Simulation summary

Ag1 V1 Zn2 (P4/mmm) by r2SCAN+D3(BJ)-ATM => in-plane ρλ product 11.44 10⁻¹⁶ Ω m², ρλ product along [001] 14.58 10⁻¹⁶ Ω m²